| Formula | Space group | Method | Remark | Result |
|---|---|---|---|---|
| gold(I) chloride (AuCl) | I4$_{1}$/amd, #141 | PET-OMAD-S (machine-learned potential) | - | conventional cell volume (16 atoms) 395.1 Å³ |
| BaRuAs2 | R-3m | r2SCAN+SOC | - | volume of the conventional unit cell (hexagonal axes, 12 atoms) 271.9 Å³ |
| Cr3 Mn2 O8 | P6$_{3}$mc, #186 | PBE+U | - | unit cell volume 282.9 Å³; number of atoms in the cell 26; volume per atom 10.88 Å³ |
| 2H-gallium antimonide | - | r2SCAN meta-GGA | - | unit cell volume 115.3 Å³; number of atoms in the cell 4 |
| Heusler HfRu$_{2}$Sn | Fm-3m, #225 | r2SCAN meta-GGA | - | unit cell volume 262.2 Å³; number of atoms in the cell 16 |
| Sn3Ge5 | P-43m | MS1 | - | conventional cell volume 218.4 Å³; number of formula units Z 1 |
| manganese silicon nitride (MnSiN$_{2}$) | P6$_{3}$/mmc, #194 | HSE06 hybrid DFT | not the ground state | cell volume 79.80 Å³; number of formula units Z 2 |
| Cu2 Sb1 Zr1 | P6$_{3}$/mmc, #194 | r2SCAN meta-GGA | - | cell volume V (Z = 2) 137.2 Å³ |
| Na3TcN3 | P21/c | r2SCAN meta-GGA | - | unit cell volume 415.5 Å³; number of formula units Z 4; volume per atom 14.84 Å³ |
| LaZn | Pm-3m | r2SCAN+rVV10 | - | unit cell volume 52.06 Å³; number of formula units Z 1 |
| C16H12CdN10S2 | P-1 | r2SCAN+rVV10 | - | volume of the unit cell (41 atoms) 466.6 Å³ |
| Mg2Sb2S4BrCl | Cm | vdW-DF3-opt1 | - | cell volume (20 atoms) 447.8 Å³ |